Simulation summary

We ran DFT-r2SCAN on non-crystalline Co63W10B27 (remark: a learned potential made the glass) and found that its density is 9.894 g/cm³, its mean coordination is 12.02, its mean bond length is 2.408 Å and its formation energy is 0.035 eV/atom.
When a film of Ag3Sn(100) (Pmmn) on barium ditelluride (101) (I4/mcm) is calculated with r2SCAN+rVV10 with HSE06 band edges (remark: this method failed a lab check: a barrier's change between two metals on one substrate), the electron barrier is 0.760 eV and the hole barrier is 0.319 eV.
We ran MACE-MPA-0 (a learned potential that was trained on PBE), at its own relaxed structure and not DFT's on PtPr in #62 and found that its formation energy is -1.12 eV/atom. Experimentally, PtPr (Cmcm) has a formation enthalpy of -206.9 kJ/mol (298 K, high temperature calorimetry).
We ran r2SCAN+rVV10 with HSE06 band edges on a film of diiron boride (001) (I4/mcm) on barium hexafluorosilicate (10-10) (R-3m) (remark: this method failed a lab check: a barrier's change between two metals on one substrate) and found that its electron barrier is 3.82 eV and its hole barrier is 6.49 eV.
We ran r2SCAN+U and HSE06 on MnCa2O4 in #64 and found that its static dielectric constant is 21.6.
We ran r2SCAN+rVV10 on C19H15N3O3 in #2 and found that its hole mass (at 16° from [110]) is 9.4 m_e, its hole mass (at 9° from [1−10]) is 23 m_e and its hole mass (at 18° from the normal to the ab plane) is 37 m_e.
We ran DFT-r2SCAN on Ga3La3Ge2 in #63 and found that its colour CIELAB (L*) is 74, its colour CIELAB (a*) is 2, its colour CIELAB (b*) is -3 and its colour CIELAB (C*) is 3.
We ran r2SCAN+U on inverse trirutile WCr2O6 in #136 and found that its highest mode slope is 3.9 cm-1/GPa, its highest mode Gruneisen parameter is 1.05, its least Gruneisen parameter of modes from 50 cm-1 is -4.8 and its bulk modulus is 233 GPa.
We ran r2SCAN + SOC on electron carriers in PdBa2H4 in #62 and found that its Seebeck coefficient at 600 K (doping 1e+18 per cm³) is -724 μV/K, its Seebeck coefficient at 600 K (doping 1e+19 per cm³) is -525 μV/K, its Seebeck coefficient at 600 K (doping 1e+20 per cm³) is -329 μV/K and its Seebeck coefficient at 600 K (doping 1e+21 per cm³) is -147 μV/K.
When In3Zr(101) in #139 (In termination above In and Zr and, on the other side, In termination above Zr) is calculated with DFT-r2SCAN, the mean surface energy is 1.19 J/m² and the mean tensile surface stress averaged over directions is 1.2 N/m.
When CuPt3Mg2 in #65 is calculated with DFT-r2SCAN, the states at Fermi level with spin-orbit coupling is 0.29 per eV per atom and the cohesive energy with spin-orbit coupling is 4.45 eV/atom.
When PbSrF6 in #148 is calculated with GAM (remark: doubtful), the hole mass (harmonic mean over directions) is 6.278 m_e.
When SnHfSb in #129 is calculated with DFT-r2SCAN, the field gradient Vzz (Sb) is 3.50 ×10²¹ V/m², the field gradient's asymmetry (Sb) is 0.00, the quadrupole coupling size (Sb) is 46.0 MHz and the highest NQR line (Sb) is 13.8 MHz.
We ran r2SCAN+rVV10 with HSE06 band edges on Cr substituting for Mo in α-MoO3 in #62 and found that its zero phonon line (hole capture at charge -1) is 2.37 eV, its relaxation energy (hole capture at charge -1) is 0.87 eV, its mean phonon energy (hole capture at charge -1) is 76 meV, its lower bound on the Huang Rhys factor (hole capture at charge -1) is 11.5, its classical barrier to nonradiative capture (hole capture at charge -1) is 0.64 eV and its emission peak if radiative (hole capture at charge -1) is 1.49 eV.
We ran DFT-HSE06 on CsOsP2O8 in #147 and found that its calculated least direct gap is 2.45 eV.
We ran DFT-r2SCAN on Nb2CP MAX phase and found that its phonon-limited resistivity at 300 K along the best direction in r2SCAN, with any correction for spin-orbit coupling is 16.51 μΩ cm.